Calculated properties

| Formula | Symmetry | Functional | Result |
|---|---|---|---|
| silicon ditelluride (SiTe2) | Pa-3, No. 205 | GGA-PBEsol | cell volume 302.4 Å³; number of atoms in the cell 12; volume per atom 25.20 Å³ |
| ZrTaW2Mo4 | R-3m, No. 166 | GGA-PBEsol | cell volume (hexagonal axes, 24 atoms) 388.8 Å³ |
| HfTa3C4 | Cmmm, No. 65 | LDA | cell volume (Z = 2) 176.0 Å³ |
| HfPS | Immm | r2SCAN+rVV10 | cell volume 210.0 Å³; number of atoms in the cell 12 |
| hexagonal tungsten carbide | P-6m2, No. 187 | AM05 | cell volume (2 atoms) 20.46 Å³ |
| GaAlP2 | Pmc2_1, No. 26 | PET-OMat-S (machine-learned potential) | cell volume 167.1 Å³; number of formula units Z 2; volume per atom 20.89 Å³ |
| rock salt tantalum carbide | - | revPBE | cell volume 90.71 Å³; number of atoms in the cell 8 |
| YAg2ScO4 | P2/c, No. 13 | r²SCAN | cell volume 241.4 Å³; number of formula units Z 2 |